DFT results

compound & space group & functional & unit cell volume [Å³] & number of atoms in the cell \\
\hline
Ba$_{3}$Mg$_{2}$P$_{4}$ & #12 & r2SCAN+rVV10 & 489.4 & 18 \\